DFT results

HSE06+D3 run on HfSn2S2Se4 in C2/m finished: average spacing between adjacent layers = 6.326 Å